Calculated properties

| compound | symmetry | functional | result |
|---|---|---|---|
| trigonal Ba3NiTa2O9 (barium nickel tantalate) | No. 164 | MACE-MPA-0 (machine-learned potential) | conventional cell volume (15 atoms) 211.3 Å³; volume per atom 14.08 Å³ |
| Ir4P4TeSe3 | R3 | HSE06 | conventional cell volume (hexagonal axes) 603.9 Å³; number of formula units Z 3 |
| orthorhombic calcium silver copper chloride CaAgCuCl4 | No. 74 | r2SCAN | conventional cell volume 652.7 Å³; number of formula units Z 4 |
| B2 RuAl | Pm-3m | revPBE | conventional cell volume (2 atoms) 27.52 Å³ |
| Ti3RhC2 | P63/mmc | r2SCAN | conventional cell volume 142.3 Å³; number of formula units Z 2 |
| orthorhombic hafnium titanium silicide HfTiSi4 | No. 22 | PBEsol | conventional cell volume (24 atoms) 355.7 Å³ |
| cubic intermetallic Mn4Zn9 | No. 217 | r2SCAN | conventional cell volume 744.6 Å³; number of atoms in the cell 52 |
| orthorhombic zirconium tungsten nitride Zr3WN6 | No. 45 | r2SCAN+rVV10 | conventional cell volume 1004 Å³; number of atoms in the cell 80; volume per atom 12.55 Å³ |
| hexagonal calcium yttrium selenide CaYSe2 | No. 194 | r2SCAN | conventional cell volume 200.6 Å³; number of formula units Z 2 |
| Ti4O5 | I4/m | PBE | conventional cell volume (18 atoms) 183.7 Å³ |
| CsKF2 | P4/mmm | PBE+D3 | conventional cell volume (4 atoms) 96.67 Å³ |
| triclinic AsBi17In6O36 | No. 1 | r2SCANh | conventional cell volume (Z = 1) 984.0 Å³ |